Within r2SCAN, La3Pt2Cu2Si4 (space group Immm) is found to have a reflectivity at 450 nm of 40 %, a reflectivity at 550 nm of 42 %, a reflectivity at 633 nm of 43 % and a reflectivity at 650 nm of 43 %.
Within r2SCAN+rVV10, C10H18O4 (space group P-1) is found to have a shear modulus G of 6.3 GPa, a modulus of elasticity of 16.4 GPa, a Poisson coefficient of 0.30, a ρ of 1.32 g cm⁻³, a bulk modulus of elasticity of 12.8 GPa and a universal anisotropy of 3.1.